DFT results

Crystal  Space group  Functional  Result
Rb2HgB9Se9  P-1  HSE06  computed smallest valence-to-conduction band separation at the same k-point 2.86 eV; computed Eg (with SOC) 2.84 eV; computed direct band gap with SOC 2.87 eV
OsCaRa₂O₆  Fm-3m  HSE06  computed smallest valence-to-conduction band separation at the same k-point 1.07 eV
GaKSiO₄  P31c  HSE06  computed smallest valence-to-conduction band separation at the same k-point 5.85 eV; computed Eg (with SOC) 5.84 eV
C4H6O2S2  P-1  HSE06  computed smallest valence-to-conduction band separation at the same k-point 3.78 eV; computed Eg (with SOC) 3.68 eV
PaSrCl₆  R-3  HSE06  computed smallest valence-to-conduction band separation at the same k-point 3.38 eV
PuLaBr₅  P2₁/m  HSE06  computed smallest valence-to-conduction band separation at the same k-point 0.67 eV
CsOsOBr4  C2/m  HSE06  computed smallest valence-to-conduction band separation at the same k-point 0.32 eV
RbYBe2Cl8  R-3  HSE06  computed smallest valence-to-conduction band separation at the same k-point 5.33 eV; computed Eg (with SOC) 5.27 eV